Simulation summary

Formula; Symmetry; System; Method; Remark; Electron effective mass m* [m_e]
tetragonal Cs2Ca2PAs; I-4m2, #119; -; BEEF-vdW; -; 0.35
orthorhombic potassium niobate; Amm2, #38; shear strain of +4.5% between the [001] and [100] directions; HSE06; doubtful: the cells may differ in a second way, such as a distortion that only some of them made, so their differences needn't come from the stated change; 0.58
orthorhombic barium thulium silver selenide BaTmAgSe3; Cmcm, #63; -; r²SCAN+rVV10; -; 0.63
tetragonal Ruddlesden-Popper Sr3Hf2O7; I4/mmm, #139; -; r²SCAN; -; 0.54
triclinic AgCuZnSiTe2Se2; P1, #1; -; TASK; -; 0.17
trigonal CsAg2ScP2O8; P-3m1, #164; -; HSE12; -; 0.48
trigonal radium calcium americium oxide Ra3CaAm2O9; P-3m1, #164; -; r²SCAN; -; 25.00
orthorhombic cesium thulium zinc selenide CsTmZnSe3; Cmcm, #63; -; r²SCAN+rVV10; -; 0.56
orthorhombic strontium zirconium tin oxide Sr2ZrSnO6; Pmm2, #25; -; PBEsol; -; 0.36
trigonal potassium zinc scandium chloride KZnScCl6; P-31c, #163; -; r²SCAN+rVV10; -; 4.10
monoclinic Cu2InGaSeS3; Cm, #8; -; r²SCAN; -; 0.11
trigonal rubidium indium gallium bromide RbInGa2Br8; P-3, #147; -; r²SCAN+rVV10; -; 0.49